With WC, we obtain for ordered Mg₀.₅Hg₀.₅S [R3̄m, No. 166] (+1% biaxial strain in the (0001) plane) an E(ε) − E(0) of 1.136 meV atom⁻¹ and an average in-plane stress (σ_xx + σ_yy)/2 (tensile > 0) of 0.747 GPa. Calculations on B1 CrC (+0.8% biaxial strain in the (110) plane) with LDA (remark: doubtful) yield an E(ε) − E(0) of 1.875 meV atom⁻¹ and an average in-plane stress (σ_xx + σ_yy)/2 (tensile > 0) of 4.925 GPa. Calculations on Ti2RhPtGa2 [P-6m2] (+1.6% biaxial strain in the (0001) plane) with SevenNet-l3i5 (machine-learned potential) yield an E(ε) − E(0) of 6.592 meV atom⁻¹ and an average in-plane stress (σ_xx + σ_yy)/2 (tensile > 0) of 4.230 GPa. Calculations on Ca₃GeO [Imma, No. 74] (+0.75% biaxial strain in the (001) plane) with r2SCAN+D3(BJ) yield an E(ε) − E(0) of 1.082 meV atom⁻¹ and an average in-plane stress (σ_xx + σ_yy)/2 (tensile > 0) of 1.112 GPa. With GGA-PBEsol, we obtain for Rb₂Li₂TeSe [Imma, No. 74] (-1% uniaxial strain along [001]) an E(ε) − E(0) of 0.215 meV atom⁻¹ and a uniaxial tensile stress (negative in compression) of -0.243 GPa. Calculations on Y3Ru2Ni [P4/mmm] (-1% biaxial strain in the (110) plane) with r²SCAN yield an E(ε) − E(0) of 2.224 meV atom⁻¹ and an average in-plane stress (σ_xx + σ_yy)/2 (tensile > 0) of -1.886 GPa. Calculations on ordered Rb₂S₀.₅Se₀.₅ [P4/mmm, No. 123] (+1% biaxial strain in the (001) plane, other dimensions held) with vdW-DF-cx yield an E(ε) − E(0) of 1.092 meV atom⁻¹ and an average in-plane stress (σ_xx + σ_yy)/2 (tensile > 0) of 0.421 GPa. Calculations on ordered In₀.₅Ga₀.₅S [R3m, No. 160] (-3% biaxial strain in the (0001) plane) with LDA yield an E(ε) − E(0) of 16.87 meV atom⁻¹ and an average in-plane stress (σ_xx + σ_yy)/2 (tensile > 0) of -4.068 GPa. With GGA-PBEsol, we obtain for ordered Mg₀.₄Zn₀.₆O [I4/mmm, No. 139] (+1% biaxial strain in the (001) plane) an E(ε) − E(0) of 1.441 meV atom⁻¹ and an average in-plane stress (σ_xx + σ_yy)/2 (tensile > 0) of 2.562 GPa. Calculations on ordered Co₃Si₀.₅Ge₁.₅ [Cm, No. 8] (-3.6% uniaxial strain along [001], other dimensions held) with PET-OMAD-S (machine-learned potential) yield an E(ε) − E(0) of 17.01 meV atom⁻¹ and a uniaxial tensile stress (negative in compression) of -13.07 GPa. Calculations on sinoite (Si₂N₂O) (-1.5% biaxial strain in the (010) plane) with GGA-PBEsol yield an E(ε) − E(0) of 5.352 meV atom⁻¹ and an average in-plane stress (σ_xx + σ_yy)/2 (tensile > 0) of -4.767 GPa. With r²SCAN, we obtain for TiPtSi [F4̄3m, No. 216] (+3% biaxial strain in the (110) plane, other dimensions held) an E(ε) − E(0) of 35.82 meV atom⁻¹ and an average in-plane stress (σ_xx + σ_yy)/2 (tensile > 0) of 10.81 GPa. Calculations on YScIn₂N₄ [R3m, No. 160] (+3% biaxial strain in the (0001) plane, other dimensions held) with GGA-PBEsol (remark: doubtful: two programs disagree under PBEsol) yield an E(ε) − E(0) of 29.64 meV atom⁻¹. With r²SCAN, we obtain for C₁₃H₁₁Br₂N₂Sb [Cm, No. 8] (-1% biaxial strain in the (001) plane) an E(ε) − E(0) of 0.103 meV atom⁻¹ and an average in-plane stress (σ_xx + σ_yy)/2 (tensile > 0) of -0.149 GPa. With GGA-PBEsol, we obtain for chalcopyrite CuAlS₂ (-3% biaxial strain in the (110) plane) an E(ε) − E(0) of 16.25 meV atom⁻¹ and an average in-plane stress (σ_xx + σ_yy)/2 (tensile > 0) of -4.839 GPa. Calculations on CdHg4SeTe4 [Imm2] (-1% biaxial strain in the (001) plane) with Stillinger-Weber (force field) yield an E(ε) − E(0) of 1.106 meV atom⁻¹ and an average in-plane stress (σ_xx + σ_yy)/2 (tensile > 0) of -0.548 GPa. With r²SCAN, we obtain for CrSi [P213] (+1.5% biaxial strain in the (110) plane) an E(ε) − E(0) of 7.385 meV atom⁻¹ and an average in-plane stress (σ_xx + σ_yy)/2 (tensile > 0) of 6.356 GPa. Calculations on CsSrH₂F [P4/mmm, No. 123] (+2% biaxial strain in the (001) plane) with CHGNet 0.3.0 (machine-learned potential) yield an E(ε) − E(0) of 2.343 meV atom⁻¹ and an average in-plane stress (σ_xx + σ_yy)/2 (tensile > 0) of 0.861 GPa. Calculations on CsK₂ScP₂O₈ [P3̄m1, No. 164] (+2.4% uniaxial strain along [11-20], other dimensions held) with GGA-PBEsol yield an E(ε) − E(0) of 4.038 meV atom⁻¹ and a uniaxial tensile stress (negative in compression) of 3.609 GPa. With N12, we obtain for Ag₂HgGeSe₄ [Pmn2₁, No. 31] (+1% biaxial strain in the (001) plane) an E(ε) − E(0) of 1.075 meV atom⁻¹ and an average in-plane stress (σ_xx + σ_yy)/2 (tensile > 0) of 0.759 GPa. With N12, we obtain for rock-salt AlN (-1% biaxial strain in the (111) plane) an E(ε) − E(0) of 3.952 meV atom⁻¹ and an average in-plane stress (σ_xx + σ_yy)/2 (tensile > 0) of -7.812 GPa. Calculations on CoPtGeSi [Pmc2₁, No. 26] (+5.4% shear strain between [001] and [100]) with PET-OMat-S (machine-learned potential) yield an E(ε) − E(0) of 12.14 meV atom⁻¹ and a stress in shear of 5.077 GPa. With PET-OMat-S (machine-learned potential), we obtain for TaNbZn₄Tl₂ [P4/mmm, No. 123] (+1% biaxial strain in the (110) plane) an E(ε) − E(0) of 2.108 meV atom⁻¹ and an average in-plane stress (σ_xx + σ_yy)/2 (tensile > 0) of 1.881 GPa. With PET-OMat-S (machine-learned potential), we obtain for Au₄B [R3̄m, No. 166] (-2.4% biaxial strain in the (0001) plane) an E(ε) − E(0) of 7.497 meV atom⁻¹ and an average in-plane stress (σ_xx + σ_yy)/2 (tensile > 0) of -2.429 GPa.